Computed values

Q: What does r2SCAN+rVV10 give for LiClO4·3H2O in P63mc?
A: The G is 15 GPa and the elastic modulus is 37 GPa.

Q: What does r2SCAN+U give for CrTa2O6 in C2/m?
A: The number of 3d electrons per chromium atom in filled states is 4.3, the centroid of the occupied Cr 3d PDOS (E_VBM = 0) is -1.68 eV, the number of 5d electrons per tantalum atom in filled states is 2.4, the centroid of the occupied Ta 5d PDOS (E_VBM = 0) is -6.28 eV, the number of 2p electrons per oxygen atom in filled states is 4.9 and the centroid of the occupied O 2p PDOS (E_VBM = 0) is -5.11 eV.

Task: estimate the r2SCAN result for CuZrHf in #123.
Answer: position of the reflectivity dip 560 nm and dip reflectance 52 %

Task: estimate the r2SCAN+U result for NiMg₅O₆ in #12.
Answer: electron band mass 34.00 m₀

Task: estimate the r2SCAN result for ordered Sc₂Se₀.₅S₂.₅ in #12 (at 600 K).
Answer: frequency below which phonons contribute 50% of κL 66 cm-1 and frequency below which phonons contribute 90% of κL 172 cm-1

Task: estimate the HSE06 + spin-orbit coupling result for electron transport in BiAgOS in #129.
Answer: maximum power factor divided by relaxation time at room temperature with a Seebeck coefficient magnitude of at least 100 μV/K 2.2 ×10¹⁰ W/(m K² s) and maximum power factor divided by relaxation time at 600 K with a Seebeck coefficient magnitude of at least 100 μV/K 7.2 ×10¹⁰ W/(m K² s)

Task: estimate the r2SCAN+U result for Ta₂Ti₂ZnCu₂O₁₂ in #16 (remark: the magnetic order is undecided).
Answer: total magnetic moment per atom 0.0 μB/atom

Q: What does r2SCAN with HSE06 band edges give for Sc5Si3 on Si(111), with segregated Au (remark: this method failed its lab check)?
A: The electron barrier height is 0.27 eV and the hole barrier height is 0.85 eV.

Task: estimate the r2SCAN result for Ca2PdSn6 in Amm2.
Answer: elastic stiffness constant C44 22.8 GPa, elastic stiffness constant C55 19.0 GPa and elastic stiffness constant C66 35.7 GPa

Q: What does r2SCAN give for SnTiSc₂N in #123?
A: The average spin moment per Ti atom including induced moments is 1.34 μB.

Q: What does r2SCAN give for AmNi2GeP in I4mm?
A: The abs(CQ) for Ge is 49.5 MHz, the highest zero-field quadrupole resonance frequency of the Ge nuclei is 8.25 MHz, the Vzz(P) is 5.90 ×10²¹ V/m² and the asymmetry parameter of the electric field gradient at P is 0.00.

Task: estimate the r2SCAN+rVV10 with HSE06 band edges result for Si at the Al position (Si_Al) in AlSr₃P₃ in #64 (in the growth that favours it most) (remark: further charges may be stable).
Answer: defect formation energy at the valence band maximum (q = +1) -0.71 eV and defect formation energy at the valence band maximum (q = 0) 1.05 eV

Q: What does LDA give for the (100) facet of ZnNiRh₄ in #12 (13.0 Å film) (remark: doubtful: it includes the strain energy of another functional's geometry)?
A: The E_surf is 2.2 J/m².

Q: What does r2SCAN give for Ir₃CoCa₂ in #166?
A: The interband ε2 at 3 eV is 11 and the interband ε2 at 5 eV is 6.1.

Q: What does HSE06 + spin-orbit coupling give for the CdSSe (62.5% Se)/Cd₀.₆₈₇₅Mg₀.₃₁₂₅S₀.₇₅Te₀.₂₅ interface on InP(001)?
A: The barrier height for electrons going from CdS₀.₃₇₅Se₀.₆₂₅ to Cd₀.₆₈₇₅Mg₀.₃₁₂₅S₀.₇₅Te₀.₂₅ is 0.451 eV, the barrier height for holes going from CdS₀.₃₇₅Se₀.₆₂₅ to Cd₀.₆₈₇₅Mg₀.₃₁₂₅S₀.₇₅Te₀.₂₅ is -0.167 eV, the computed bandgap of CdS₀.₃₇₅Se₀.₆₂₅ is 1.550 eV and the computed bandgap of Cd₀.₆₈₇₅Mg₀.₃₁₂₅S₀.₇₅Te₀.₂₅ is 1.835 eV.

Q: What does r2SCAN+rVV10 give for Tl2Mn2NpSe4 in C2/m?
A: The density of states at the Fermi level with spin-orbit coupling is 0.23 per eV per atom.

Q: What does r2SCAN give for a single phosphorus impurity atom in AlAg₂Sc in #225 (remark: it replaces Ag)?
A: The solution energy at the solubility limit is 1.77 eV and the relaxation volume ΔV_rel is -0.5 Å³ per solute atom.

Q: What does r2SCAN with HSE06 band edges give for a Ta vacancy (V_Ta) in orthorhombic bismuth orthotantalate?
A: The zero-phonon line for electron capture in charge state -2 is 2.80 eV, the E_rel (e⁻ capture at q = -2) is 0.90 eV, the mean phonon energy Eph for capture of an electron by the -2 charge state is 67 meV, the classical ΔEb for nonradiative electron capture at charge -2 is 0.99 eV, the free-to-bound emission peak (radiative electron capture, initial q = -2) is 1.89 eV and the spectral width of the emission at room temperature (e⁻ capture, initial q = -2) is 0.62 eV.

Task: estimate the SevenNet-0+D3(BJ) (machine-learned potential) result for AgRb₂Cs₃Sb₂ in #166.
Answer: lowest zone-centre optic mode frequency (negative when imaginary) 34.64 cm-1

Task: estimate the r2SCAN with HSE06 band edges result for Rb vacancy in RbSmO2 in R-3m (remark: further charges may be stable; 4f levels left out).
Answer: charge-state transition level (0/-1) referenced to the VBM 0.83 eV and charge-state transition level (0/-1) under the CBM 4.10 eV

Q: What does r2SCAN give for Mg6RuZn12 in R-3?
A: The ⟨q_Bader⟩(Mg) is 1.55 e, the ⟨q_Bader⟩(Ru) is -2.08 e and the ⟨q_Bader⟩(Zn) is -0.60 e.

Q: What does r2SCAN with HSE06 band edges give for Ho at the Ba position (Ho_Ba) in Ba₃SiO₅ (tribarium silicate) in #140 (site 8h at 0.18 0.68 0, in the growth that favours it most) (remark: further charges may be stable)?
A: The defect formation energy at mid-gap is 0.46 eV.

Q: What does r2SCAN give for the (010) facet of Rb₂AgS₃C₃N₃ in #14 (top layer Rb, then N)?
A: The computed E_gap at the surface is 3.54 eV.

Q: What does r2SCAN+rVV10 give for Y₃SbSe in #62?
A: The Vzz(Sb) is -11.1 ×10²¹ V/m², the asymmetry parameter of the electric field gradient at Sb is 0.72, the abs(CQ) for Sb is 146 MHz, the highest zero-field quadrupole resonance frequency of the Sb nuclei is 40.4 MHz, the Vzz(Se) is -2.65 ×10²¹ V/m² and the asymmetry parameter of the electric field gradient at Se is 0.83.

Q: What does r2SCAN give for the (210) facet of CuMgP in #62 (top layer P, then Mg, from the bulk band edges)?
A: The surface EA is 3.8 eV.

Q: What does r2SCAN give for YInB₂O₆ in #148?
A: The me* (DOS) is 0.61 m₀, the effective conduction band density of states (300 K) is 1.2e+19 cm^-3, the energy of the next conduction band above the lowest one is 2.00 eV, the effective mass (holes) is 1.9 m₀, the hole density-of-states effective mass is 5.1 m₀ and the NV (300 K) is 2.9e+20 cm^-3.

Q: What does r2SCAN give for PtRh₃Mg₄ in #139?
A: The Vzz(Mg) is 0.01 ×10²¹ V/m².

Q: What does r2SCAN give for Mo₃Cu₂Se₄ in #2?
A: The shortest Cu–Se bond length is 2.35 angstrom and the shortest Mo–Se bond length is 2.56 angstrom.

Task: estimate the rVV10 result for Te substituting for S (site 2 of 2) in Al2S2ClBr in Cm (1 in 12).
Answer: substitution energy E_sub 1.5 eV

Q: What does HSE06 give for HfLa₂SrO₆ in #146?
A: The computed smallest direct band-gap energy Eg,dir is 5.97 eV, the computed SOC-corrected band gap is 5.66 eV and the computed lowest direct bandgap including spin-orbit interaction is 5.96 eV.

Q: What does LDA (VWN) give for TaHf₂Se₄Te₂ in #156?
A: The density of states within about 0.2 eV of the Fermi energy is 0.396 states/eV per atom.

Task: estimate the r2SCAN result for the (331) facet of fcc cobalt metal.
Answer: WF 4.6 eV
Measurements on Co (fcc, Fm-3m) find a work function of 5 eV.